Calculations on Mn(PO₄)F [No. 14] with r2SCAN+U yield a hole band mass in a direction inclined at 13° to [100] of 5.8 m0, a m_h* along b of 8.2 m0 and an effective hole mass along a direction tilted 13° from the normal to the a–b plane of 18 m0.
With DFT (r2SCAN), we obtain for SrIn₂Ga [No. 38] (remark: elastically unstable) a single-crystal elastic constant C11 of 73.1 GPa, a single-crystal elastic constant C12 of 37.6 GPa, a single-crystal elastic constant C13 of 10.7 GPa, a single-crystal elastic constant C22 of 58.8 GPa, a single-crystal elastic constant C23 of 33.7 GPa and a single-crystal elastic constant C33 of 71.6 GPa.
With DFT (r2SCAN), we obtain for CsAsIF3 [C2/m] a mean Bader charge on cesium atoms of 0.92 e, a mean Bader charge on arsenic atoms of 1.90 e, a mean Bader charge on iodine atoms of -0.64 e and a mean Bader charge on fluorine atoms of -0.73 e.
With DFT (r2SCAN), we obtain for Ca3Si2As4 [P21/c] a CBM effective mass of 0.53 m0.
Calculations on the (111) surface of CeMnFeB6 [Pbam] with DFT (r2SCAN) yield a surface energy per unit area of 2.24 J/m².
With strained cells' levels (r2SCAN, without spin-orbit coupling), we obtain for half-Heusler YNiSb a CBM deformation potential E_def of 0.9 eV.
With DFT-PBEsol, we obtain for a (110) slab of BaCuAs [No. 109] (film 9.4 angstroms in thickness) a CBM depth below vacuum of 2.85 eV.
With DFT (r2SCAN), we obtain for AmHg₂Cd [No. 225] (remark: One compound that might be among its lowest competing phases, Am13Cd58 (structure by analogy, space group P6_3/mmc, with 142 atoms in its primitive cell), went uncalculated, so the energy above the hull may be too low) a distance to the convex hull of 0.0 meV atom⁻¹.